Simulation summary

Within r2SCAN+U, rhombohedral Cr<sub>5</sub>In<sub>3</sub>O<sub>12</sub> (R3) is found to have a unit cell volume (hexagonal axes, Z = 3) of 669.0 Å³.